{"formula": "Mg4SiGeO8", "sg": "F-43m", "xc": "GGA-PBEsol", "formation energy per atom [eV per atom]": -2.61}
{"formula": "Mn4AuC2As", "sg": "P-6m2", "xc": "r2SCAN meta-GGA", "magnetization [T]": 0.002, "DOS spin polarization at EF [%]": -81}
{"formula": "PrB2C2", "sg": "P4/mbm", "xc": "r2SCAN meta-GGA", "free-carrier plasma frequency [eV]": 5.1, "root-mean-square Fermi velocity [×10⁶ m/s]": 0.78, "electronic density of states N(EF) for both spin directions [per eV per atom]": 0.19, "total e–ph coupling constant": 0.43, "transport electron-phonon coupling constant": 0.46, "phonon energy ħω where cumulative λtr(ω) reaches λtr/2 [meV]": 36}
{"formula": "Ba3SnO(110)/Lu2Si2O7(110) Schottky contact", "xc": "r²SCAN+rVV10 with HSE06 band edges", "remark": "this method failed a lab check: a barrier's change between two metals on one substrate", "Schottky barrier Φn [eV]": 0.887, "Schottky barrier Φp [eV]": 5.84}
{"formula": "Zr4FeCoAs2", "sg": "Pm", "xc": "r2SCAN meta-GGA", "avg. Bader charge (Zr) [e]": 1.44, "avg. Bader charge (Fe) [e]": -1.20, "avg. Bader charge (Co) [e]": -1.44, "avg. Bader charge (As) [e]": -1.55}
{"formula": "LaV3O9", "sg": "C2221", "xc": "HSE06 hybrid DFT", "theoretical smallest valence-to-conduction band separation at the same k-point [eV]": 4.27, "theoretical band gap in the presence of spin-orbit coupling [eV]": 4.13}
{"formula": "Rb2BrF7", "sg": "C2/c", "xc": "r2SCAN meta-GGA", "electron DOS effective mass [m_e]": 15, "CB effective density of states at room temperature [cm⁻³]": 1.5e+21, "energy distance from the lowest conduction band to the next [eV]": 0.00, "effective mass (holes) [m_e]": 36, "DOS effective mass m*_DOS (holes) [m_e]": 23, "effective DOS Nv (T = 300 K) [cm⁻³]": 2.8e+21}
{"formula": "cesium magnesium iodide (CsMgI3)", "sg": "P63/mmc", "xc": "HSE06 hybrid DFT", "theoretical band gap [eV]": 3.99, "experiment": "band gap = 4.8 eV (CsNiCl3 type, approximate value)"}
{"formula": "SrGaSnH", "sg": "P3m1", "xc": "r2SCAN meta-GGA", "effective mass of conduction electrons within the a–b plane [m_e]": 0.17, "conduction-band effective mass along c [m_e]": 1.2}
{"formula": "BaAl2Ge2", "sg": "I4/mmm", "xc": "DFT-LDA", "remark": "doubtful: it includes the strain energy of another functional's geometry", "formation energy per atom [eV per atom]": -0.46}
{"formula": "Mg3Zn2CdCl6", "sg": "C2/m", "xc": "GGA-PBEsol", "remark": "doubtful: it relaxed to a cell whose proportions differ from the given one's by over 8%", "V/N [A^3/atom]": 25.8}
{"formula": "NiPd3Si4", "sg": "P21/m", "xc": "r2SCAN meta-GGA", "Ni 3d orbital occupancy per atom": 8.9, "barycentre of the filled part of the Ni 3d band referenced to the Fermi energy [eV]": -2.86, "Pd 4d orbital occupancy per atom": 9.2, "barycentre of the filled part of the Pd 4d band referenced to the Fermi energy [eV]": -4.71, "Si 3p orbital occupancy per atom": 2.8, "barycentre of the filled part of the Si 3p band referenced to the Fermi energy [eV]": -4.49}